Simulation summary

Crystal & Functional & Remark & Result \\
\hline
CaₓPb₁₋ₓSnO₃ (x = 0.5)/LaₓBi₁₋ₓInO₃ (x = 0.5) interface on a (001) La₀.₅Bi₀.₅InO₃ substrate & a dielectric-dependent hybrid + SOC & - & VBO (Ca₀.₅Pb₀.₅SnO₃ − La₀.₅Bi₀.₅InO₃) -0.044 eV; computed energy gap of Ca₀.₅Pb₀.₅SnO₃ 3.148 eV; computed energy gap of La₀.₅Bi₀.₅InO₃ 3.988 eV \\
PbZrO3/LaSc0.25Y0.75O3 on BaSnO3(001) & a dielectric-dependent hybrid + SOC & - & VBO (PbZrO₃ − LaSc₀.₂₅Y₀.₇₅O₃) 0.780 eV; computed energy gap of PbZrO₃ 3.52 eV; computed energy gap of LaSc₀.₂₅Y₀.₇₅O₃ 6.69 eV \\
Ca0.5Pb0.5HfO3/KTa0.75Sb0.25O3 on Ca0.5Pb0.5HfO3(001) & a dielectric-dependent hybrid + SOC & - & VBO (Ca₀.₅Pb₀.₅HfO₃ − KTa₀.₇₅Sb₀.₂₅O₃) 0.990 eV; computed energy gap of Ca₀.₅Pb₀.₅HfO₃ 4.387 eV; computed energy gap of KTa₀.₇₅Sb₀.₂₅O₃ 3.971 eV \\
Cd₀.₆₂₅Mg₀.₃₇₅S₀.₇₅Te₀.₂₅/InAs₁₋ₓPₓ (x = 0.5) interface on a (110) InP substrate & HSE06 + SOC & - & VBO (Cd₀.₆₂₅Mg₀.₃₇₅S₀.₇₅Te₀.₂₅ − InAs₀.₅P₀.₅) -0.731 eV; computed energy gap of Cd₀.₆₂₅Mg₀.₃₇₅S₀.₇₅Te₀.₂₅ 1.887 eV; computed energy gap of InAs₀.₅P₀.₅ 0.860 eV \\
In0.5625Al0.4375P/AlAs0.875P0.125 on GaAs(110) & HSE06 + SOC & - & VBO (In₀.₅₆₂₅Al₀.₄₃₇₅P − AlAs₀.₈₇₅P₀.₁₂₅) -0.074 eV; computed energy gap of In₀.₅₆₂₅Al₀.₄₃₇₅P 2.103 eV; computed energy gap of AlAs₀.₈₇₅P₀.₁₂₅ 1.987 eV \\
PbTiO₃/BaₓSr₁₋ₓTiO₃ (x = 0.5) interface on a (001) KTaO₃ substrate & a dielectric-dependent hybrid + SOC & - & VBO (PbTiO₃ − Ba₀.₅Sr₀.₅TiO₃) 0.834 eV; computed energy gap of PbTiO₃ 2.37 eV; computed energy gap of Ba₀.₅Sr₀.₅TiO₃ 3.22 eV \\
La0.5Bi0.5Sc0.5In0.5O3/Ba0.5Ca0.5Hf0.5Sn0.5O3 on Ba0.5Ca0.5Hf0.5Sn0.5O3(001) & a dielectric-dependent hybrid + SOC & - & VBO (La₀.₅Bi₀.₅Sc₀.₅In₀.₅O₃ − Ba₀.₅Ca₀.₅Hf₀.₅Sn₀.₅O₃) 1.479 eV; computed energy gap of La₀.₅Bi₀.₅Sc₀.₅In₀.₅O₃ 4.028 eV; computed energy gap of Ba₀.₅Ca₀.₅Hf₀.₅Sn₀.₅O₃ 6.574 eV \\
BiScO3/SrZr0.25Sn0.75O3 on SrZr0.25Sn0.75O3(001) & a dielectric-dependent hybrid + SOC & - & VBO (BiScO₃ − SrZr₀.₂₅Sn₀.₇₅O₃) 1.261 eV; computed energy gap of BiScO₃ 3.458 eV; computed energy gap of SrZr₀.₂₅Sn₀.₇₅O₃ 5.327 eV \\
AgNbₓSb₁₋ₓO₃ (x = 0.75)/BaₓSr₁₋ₓTiO₃ (x = 0.5) interface on a (001) Ba₀.₅Sr₀.₅TiO₃ substrate & a dielectric-dependent hybrid + SOC & - & VBO (AgNb₀.₇₅Sb₀.₂₅O₃ − Ba₀.₅Sr₀.₅TiO₃) 0.324 eV; computed energy gap of AgNb₀.₇₅Sb₀.₂₅O₃ 2.492 eV; computed energy gap of Ba₀.₅Sr₀.₅TiO₃ 3.286 eV \\
AgNbₓSb₁₋ₓO₃ (x = 0.75)/CaHfO₃ interface on a (001) SrTiO₃ substrate & a dielectric-dependent hybrid + SOC & - & VBO (AgNb₀.₇₅Sb₀.₂₅O₃ − CaHfO₃) 0.899 eV; computed energy gap of AgNb₀.₇₅Sb₀.₂₅O₃ 2.557 eV; computed energy gap of CaHfO₃ 6.712 eV \\
GaAs0.625P0.375/Ge on Ge(110) & HSE06 + SOC & - & VBO (GaAs₀.₆₂₅P₀.₃₇₅ − Ge) -0.697 eV; computed energy gap of GaAs₀.₆₂₅P₀.₃₇₅ 1.552 eV; computed energy gap of Ge 0.716 eV \\
ZnS₀.₅₆₂₅Se₀.₁₂₅Te₀.₃₁₂₅/AlAs₁₋ₓPₓ (x = 0.0625) interface on a (110) GaAs substrate & HSE06 + SOC & - & VBO (ZnS₀.₅₆₂₅Se₀.₁₂₅Te₀.₃₁₂₅ − AlAs₀.₉₃₇₅P₀.₀₆₂₅) -0.135 eV; computed energy gap of ZnS₀.₅₆₂₅Se₀.₁₂₅Te₀.₃₁₂₅ 2.043 eV; computed energy gap of AlAs₀.₉₃₇₅P₀.₀₆₂₅ 1.986 eV \\
ZnO/Mg₀.₂₅Cd₀.₀₆₂₅Zn₀.₆₈₇₅O interface on a (0001) ZnO substrate & HSE06 + SOC & this method failed a lab check: barrier for holes & VBO (ZnO − Mg₀.₂₅Cd₀.₀₆₂₅Zn₀.₆₈₇₅O) 0.235 eV \\
NaNbₓSb₁₋ₓO₃ (x = 0.25)/K₀.₅Na₀.₅Nb₀.₅Sb₀.₅O₃ interface on a (001) SrTiO₃ substrate & a dielectric-dependent hybrid + SOC & - & VBO (NaNb₀.₂₅Sb₀.₇₅O₃ − K₀.₅Na₀.₅Nb₀.₅Sb₀.₅O₃) -0.132 eV; computed energy gap of NaNb₀.₂₅Sb₀.₇₅O₃ 4.298 eV; computed energy gap of K₀.₅Na₀.₅Nb₀.₅Sb₀.₅O₃ 4.912 eV \\
β-(AlₓGa₁₋ₓ)₂O₃ (x = 0.25)/β-AlGaO₃ interface on a (001) β-Ga₂O₃ substrate & a dielectric-dependent hybrid + SOC & this method failed a lab check: barrier for holes & VBO (β-Al₀.₅Ga₁.₅O₃ − β-AlGaO₃) 0.159 eV \\
ZnₓMg₁₋ₓS (x = 0.5)/GaAs₁₋ₓPₓ (x = 0.875) interface on a (110) GaAs₀.₁₂₅P₀.₈₇₅ substrate & HSE06 + SOC & - & VBO (Zn₀.₅Mg₀.₅S − GaAs₀.₁₂₅P₀.₈₇₅) -1.588 eV; computed energy gap of Zn₀.₅Mg₀.₅S 3.889 eV; computed energy gap of GaAs₀.₁₂₅P₀.₈₇₅ 2.146 eV \\
GaP₁₋ₓSbₓ (x = 0.1875)/MgS₁₋ₓSeₓ (x = 0.4375) interface on a (110) GaAs substrate & HSE06 + SOC & - & VBO (GaP₀.₈₁₂₅Sb₀.₁₈₇₅ − MgS₀.₅₆₂₅Se₀.₄₃₇₅) 2.103 eV; computed energy gap of GaP₀.₈₁₂₅Sb₀.₁₈₇₅ 1.537 eV; computed energy gap of MgS₀.₅₆₂₅Se₀.₄₃₇₅ 3.889 eV \\
KTaO₃/SrₓPb₁₋ₓHfO₃ (x = 0.5) interface on a (001) KTaO₃ substrate & a dielectric-dependent hybrid + SOC & - & VBO (KTaO₃ − Sr₀.₅Pb₀.₅HfO₃) -0.979 eV; computed energy gap of KTaO₃ 3.775 eV; computed energy gap of Sr₀.₅Pb₀.₅HfO₃ 3.877 eV \\
ZnS0.3125Se0.6875/In0.625Ga0.375P on Ge(110) & HSE06 + SOC & - & VBO (ZnS₀.₃₁₂₅Se₀.₆₈₇₅ − In₀.₆₂₅Ga₀.₃₇₅P) -0.633 eV; computed energy gap of ZnS₀.₃₁₂₅Se₀.₆₈₇₅ 2.38 eV; computed energy gap of In₀.₆₂₅Ga₀.₃₇₅P 1.76 eV \\
CaHfO₃/PbHfₓSn₁₋ₓO₃ (x = 0.25) interface on a (001) CaHfO₃ substrate & a dielectric-dependent hybrid + SOC & - & VBO (CaHfO₃ − PbHf₀.₂₅Sn₀.₇₅O₃) -0.868 eV; computed energy gap of CaHfO₃ 6.698 eV; computed energy gap of PbHf₀.₂₅Sn₀.₇₅O₃ 3.348 eV \\
GaAs₁₋ₓPₓ (x = 0.3125)/MgS interface on a (110) GaAs substrate & HSE06 + SOC & - & VBO (GaAs₀.₆₈₇₅P₀.₃₁₂₅ − MgS) 2.58 eV; computed energy gap of GaAs₀.₆₈₇₅P₀.₃₁₂₅ 1.50 eV; computed energy gap of MgS 4.53 eV \\
SrTiₓGe₁₋ₓO₃ (x = 0.25)/KTaO₃ interface on a (001) AgNbO₃ substrate & a dielectric-dependent hybrid + SOC & - & VBO (SrTi₀.₂₅Ge₀.₇₅O₃ − KTaO₃) 0.393 eV; computed energy gap of SrTi₀.₂₅Ge₀.₇₅O₃ 4.04 eV; computed energy gap of KTaO₃ 3.83 eV \\
Ba0.5Pb0.5TiO3/NaTaO3 on SrTiO3(001) & a dielectric-dependent hybrid + SOC & - & VBO (Ba₀.₅Pb₀.₅TiO₃ − NaTaO₃) 1.387 eV; computed energy gap of Ba₀.₅Pb₀.₅TiO₃ 2.465 eV; computed energy gap of NaTaO₃ 4.452 eV \\
AlAs₁₋ₓSbₓ (x = 0.3125)/MgSe interface on a (110) InP substrate & HSE06 + SOC & - & VBO (AlAs₀.₆₈₇₅Sb₀.₃₁₂₅ − MgSe) 2.016 eV; computed energy gap of AlAs₀.₆₈₇₅Sb₀.₃₁₂₅ 1.586 eV; computed energy gap of MgSe 3.533 eV \\